Compound  Symmetry  Case  Functional  Result
In2AuPd9  P4/mmm, no. 123  -  DFT-r2SCAN  imaginary dielectric function ε2 (interband only) at 3 eV 10; imaginary dielectric function ε2 (interband only) at 5 eV 5.5
Pd4GeSb(012)  Pnma, no. 62  -  DFT-r2SCAN  WF 4.56 eV
SnBe2BaCl8  R-3, no. 148  -  DFT-HSE06  calculated band gap 4.79 eV
BaIBr  Pnma  at 300 K  r2SCAN+rVV10  cutoff frequency for 50% of the phonon heat transport 38 cm-1; cutoff frequency for 90% of the phonon heat transport 81 cm-1